DFT results

- forsterite (Mg2SiO4) (space group Pnma, no. 62), Mg interstitial (Mg_i): r²SCAN with HSE06 band edges (remark: further charges may be stable) zero phonon line (hole capture at charge +1) 5.74 eV, mean phonon energy (hole capture at charge +1) 68 meV, emission peak if radiative (hole capture at charge +1) 4.61 eV
- RaCrS3 (space group P63/mmc): r²SCAN states at Fermi level with spin-orbit coupling 0.96 per eV per atom